monoclinic Al2 Fe1 Sc8 in No. 12
functional: r²SCAN + SOC
MCA constant: 0.036 MJ/m³
anisotropy energy E_ani: 0.053 meV per magnetic atom

orthorhombic B4 Mn2 W1 in No. 71
functional: r²SCAN + SOC
MCA constant: 1.85 MJ/m³
anisotropy energy E_ani: 0.34 meV per magnetic atom
magnetocrystalline anisotropy field μ₀H_A: 5.7 T
dimensionless magnetic hardness (κ): 1.86
theoretical limit of the magnetic energy product (BH)_max: 134 kJ/m³
spin contribution to the magnetization: 0.82 T

tetragonal Ni9 Zn2 Zr1 in No. 123
functional: r²SCAN + SOC
MCA constant: 0.16 MJ/m³
anisotropy energy E_ani: 0.017 meV per magnetic atom
magnetocrystalline anisotropy field μ₀H_A: 1.7 T
dimensionless magnetic hardness (κ): 1.92
theoretical limit of the magnetic energy product (BH)_max: 11 kJ/m³
spin contribution to the magnetization: 0.23 T

triclinic K4MnRu4(CO3)8·8H2O in No. 2
functional: r²SCAN + SOC
MCA constant: 0.65 MJ/m³
anisotropy energy E_ani: 0.57 meV per magnetic atom
spin contribution to the magnetization: 0.18 T

tetragonal C14H24FeKN8 in No. 87
functional: r²SCAN + SOC
MCA constant: -0.031 MJ/m³
anisotropy energy E_ani: -0.087 meV per magnetic atom

tetragonal C1 Mn6 N1 Zn2 in No. 123
functional: r²SCAN + SOC
MCA constant: -1.06 MJ/m³
anisotropy energy E_ani: -0.14 meV per magnetic atom
spin contribution to the magnetization: 0.54 T

LaFe2Si in R-3m
functional: r²SCAN + SOC
MCA constant: 1.66 MJ/m³
anisotropy energy E_ani: 0.39 meV per magnetic atom

rhombohedral Bi1 Mn1 Se2 in No. 166
functional: r²SCAN + SOC
MCA constant: 2.79 MJ/m³
anisotropy energy E_ani: 1.7 meV per magnetic atom
magnetocrystalline anisotropy field μ₀H_A: 15 T
dimensionless magnetic hardness (κ): 3.97
theoretical limit of the magnetic energy product (BH)_max: 44 kJ/m³
spin contribution to the magnetization: 0.47 T

ScFe4Sn6 in I-42m
functional: r²SCAN + SOC
MCA constant: -0.73 MJ/m³
anisotropy energy E_ani: -0.25 meV per magnetic atom
spin contribution to the magnetization: 0.48 T

tetragonal Co4 Pd1 Pt5 in No. 123
functional: r²SCAN + SOC
MCA constant: 4.38 MJ/m³
anisotropy energy E_ani: 0.94 meV per magnetic atom
dimensionless magnetic hardness (κ): 2.64
theoretical limit of the magnetic energy product (BH)_max: 157 kJ/m³
spin contribution to the magnetization: 0.89 T

NiAuSe4 in P2/m
functional: r²SCAN + SOC
MCA constant: 0.59 MJ/m³
anisotropy energy E_ani: 0.48 meV per magnetic atom
spin contribution to the magnetization: 0.09 T

orthorhombic In1 Mn1 S3 Sc1 in No. 63
functional: r²SCAN + SOC
MCA constant: 0.072 MJ/m³
anisotropy energy E_ani: 0.059 meV per magnetic atom

tetragonal Cr2 Mg1 Pd9 in No. 123
functional: r²SCAN + SOC
MCA constant: -0.34 MJ/m³
anisotropy energy E_ani: -0.19 meV per magnetic atom

rhombohedral Ba1 Se8 V6 in No. 148
functional: r²SCAN + SOC
MCA constant: 0.41 MJ/m³
anisotropy energy E_ani: 0.14 meV per magnetic atom

triclinic Co1 Fe4 Ni7 in No. 2
functional: r²SCAN + SOC
MCA constant: 0.39 MJ/m³
anisotropy energy E_ani: 0.027 meV per magnetic atom
magnetocrystalline anisotropy field μ₀H_A: 0.60 T
dimensionless magnetic hardness (κ): 0.43
theoretical limit of the magnetic energy product (BH)_max: 496 kJ/m³
spin contribution to the magnetization: 1.64 T

monoclinic Ag1 Cr1 F2 O2 in No. 11
functional: r²SCAN + SOC
MCA constant: 0.20 MJ/m³
anisotropy energy E_ani: 0.093 meV per magnetic atom